DFT results

| formula | space group | method | result |
|---|---|---|---|
| TlCeP₂S₇ | P2₁/c | r²SCAN+rVV10 | average Bader charge of Tl 0.70 e; average Bader charge of Ce 1.92 e; average Bader charge of P 1.63 e; average Bader charge of S -0.84 e |
| fluorite CaF₂(110)/tetragonal HgCdTe₂(100) [zincblende (110)] heterostructure, lattice match 3 | - | r²SCAN+rVV10 with HSE06 band edges | VBO (CaF₂ relative to HgCdTe₂) -5.28 eV; CBO (CaF₂ relative to HgCdTe₂) 3.78 eV |